Computed values

## K2NiCrSe4 in Fddd
r²SCAN + spin-orbit coupling results
Ni orbital magnetic moment (spin quantization axis along b): 0.079 Bohr magnetons
orbital moment of Ni for c-axis magnetisation: 0.078 Bohr magnetons

## L21 Au2MnIn
r²SCAN + spin-orbit coupling results
μ_orb of Mn (spins ∥ a): -0.012 Bohr magnetons

## Y2CrIr3 in R-3m
r²SCAN + spin-orbit coupling results
orbital moment of Y for c-axis magnetisation: -0.002 Bohr magnetons
μ_orb of Cr (spins ∥ a): 0.021 Bohr magnetons

## Co4PdIn5 in P4/mmm
r²SCAN + spin-orbit coupling results
μ_orb of Pd (spins ∥ a): 0.003 Bohr magnetons
orbital moment of Pd for c-axis magnetisation: -0.002 Bohr magnetons

## WFe14Ge in Cmmm
r²SCAN + spin-orbit coupling results
Ge orbital magnetic moment (spin quantization axis along b): 0.004 Bohr magnetons
orbital moment of Ge for c-axis magnetisation: -0.001 Bohr magnetons

## Ca3Ni7Pd2 in R-3m
r²SCAN + spin-orbit coupling results
orbital moment of Pd for c-axis magnetisation: 0.008 Bohr magnetons

## Sc2CoAs in Amm2
r²SCAN + spin-orbit coupling results
Co orbital magnetic moment (spin quantization axis along b): 0.054 Bohr magnetons
orbital moment of Co for c-axis magnetisation: 0.059 Bohr magnetons

## HfCo4Ru in F-43m
r²SCAN + spin-orbit coupling results
μ_orb of Hf (spins ∥ a): -0.024 Bohr magnetons
μ_orb of Co (spins ∥ a): 0.093 Bohr magnetons
μ_orb of Ru (spins ∥ a): 0.063 Bohr magnetons

## ZnV2Se4 in I41/amd
r²SCAN + spin-orbit coupling results
orbital moment of V for c-axis magnetisation: -0.027 Bohr magnetons
μ_orb of V (spins ∥ a): -0.035 Bohr magnetons

## VCr2Si6 in C222
r²SCAN + spin-orbit coupling results
V orbital magnetic moment (spin quantization axis along b): 0.004 Bohr magnetons
μ_orb of V (spins ∥ a): 0.006 Bohr magnetons
μ_orb of Cr (spins ∥ a): 0.004 Bohr magnetons

## Ti2CoIn in P4/mmm
r²SCAN + spin-orbit coupling results
orbital moment of Ti for c-axis magnetisation: -0.003 Bohr magnetons
orbital moment of Co for c-axis magnetisation: 0.044 Bohr magnetons
μ_orb of Ti (spins ∥ a): -0.008 Bohr magnetons
μ_orb of Co (spins ∥ a): 0.049 Bohr magnetons

## Rh2CrAl in Fm-3m
r²SCAN + spin-orbit coupling results
orbital moment of Rh with magnetisation in the [0.49 0.49 1] direction: -0.004 Bohr magnetons
Rh orbital moment for magnetization along [1 −1 0]: -0.004 Bohr magnetons

## CrNiPt2 in I4/mmm
r²SCAN + spin-orbit coupling results
orbital moment of Cr for c-axis magnetisation: 0.032 Bohr magnetons

## Ta5Fe4Ru in P4/mmm
r²SCAN + spin-orbit coupling results
orbital moment of Ru for c-axis magnetisation: -0.008 Bohr magnetons
μ_orb of Ru (spins ∥ a): 0.007 Bohr magnetons

## NbFeRh2 in P4/mmm
r²SCAN + spin-orbit coupling results
orbital moment of Nb for c-axis magnetisation: -0.010 Bohr magnetons
orbital moment of Fe for c-axis magnetisation: 0.052 Bohr magnetons
μ_orb of Nb (spins ∥ a): -0.010 Bohr magnetons

## NbCoP in Pnma
r²SCAN + spin-orbit coupling results
orbital moment of Co for c-axis magnetisation: 0.028 Bohr magnetons